Calculated properties

| crystal | space group | case | theory | remark | intragranular κ_lat along the a axis (grain size 100 nm) [W/mK] | κL along b in a single 100 nm grain [W/mK] | intragrain lattice thermal conductivity along c for a grain size of 100 nm [W/mK] |
|---|---|---|---|---|---|---|---|
| RbPSeS2 | #71 | at a temperature of 300 K | r2SCAN+rVV10 | - | 1.0 | 0.32 | 0.50 |
| Nd3NiGaS7 | #173 | at a temperature of 600 K | r2SCAN | - | 0.68 | 0.68 | 1.1 |
| ZnMnTe2 | #115 | at a temperature of 300 K | r2SCAN+rVV10 | - | 4.4 | 4.4 | 3.7 |
| CaAs | #189 | at a temperature of 300 K | r2SCAN+rVV10 | - | 3.5 | 3.5 | 3.4 |
| Ga4GeSb2Te | #121 | at a temperature of 600 K | r2SCAN+rVV10 | - | 3.6 | 3.6 | 3.0 |
| AgZn2AlO4 | #121 | at a temperature of 600 K | r2SCAN | - | 1.9 | 1.9 | 1.5 |
| Ge2P2S6 | #14 | at a temperature of 300 K | r2SCAN | - | 2.0 | 0.69 | 1.2 |
| MgBeS2 | #122 | at a temperature of 600 K | r2SCAN | - | 7.4 | 7.4 | 6.3 |
| Cu4HfTe4 | #121 | at a temperature of 600 K | r2SCAN+rVV10 | - | 1.2 | 1.2 | 1.0 |
| Ca6MnN5 | P63/mcm | at 300 K | r2SCAN | - | 3.5 | 3.5 | 3.8 |
| Cr3O4 | #141 | at a temperature of 300 K | r2SCAN+U | - | 9.3 | 9.3 | 5.8 |
| Ba3SiO | Pnma | at 300 K | r2SCAN+rVV10 | - | 1.2 | 1.2 | 1.2 |
| RuAsTe | #14 | at a temperature of 600 K | r2SCAN | - | 6.8 | 7.5 | 7.5 |
| Sr3Ge2B6O16 | #2 | at a temperature of 600 K | r2SCAN | - | 1.9 | 1.3 | 2.2 |
| Tb2OS2 | P21/c | at 600 K | r2SCAN | - | 1.4 | 1.8 | 1.6 |
| Na4OsH6 | #167 | at a temperature of 300 K | r2SCAN | - | 2.1 | 2.1 | 2.9 |
| CuGaTeSe | #24 | at a temperature of 300 K | r2SCAN+rVV10 | - | 3.5 | 3.6 | 3.2 |
| Ba6As3O | #36 | at a temperature of 300 K | r2SCAN+rVV10 | metallic, and in good metals electrons carry most of the heat; the lattice part leaves out scattering by electrons, so may be too high | 0.63 | 0.58 | 0.80 |
| PtAsS4 | #12 | at a temperature of 300 K | r2SCAN+rVV10 | metallic, and in good metals electrons carry most of the heat; the lattice part leaves out scattering by electrons, so may be too high | 0.80 | 6.8 | 7.9 |
| RbPrTe4 | #125 | at a temperature of 300 K | r2SCAN+rVV10 | - | 1.2 | 1.2 | 0.45 |
| clinobarylite (BaBe2Si2O7) | - | at a temperature of 600 K | r2SCAN | - | 2.6 | 2.8 | 2.9 |
| ZnScRhO4 | #74 | at a temperature of 300 K | r2SCAN | - | 13 | 13 | 8.4 |
| Sr2FeRhO6 | #148 | at a temperature of 300 K | r2SCAN+U | - | 2.4 | 2.4 | 2.9 |
| Sr6YCr(BO3)6 | #148 | at a temperature of 600 K | r2SCAN+U | - | 1.2 | 1.2 | 1.4 |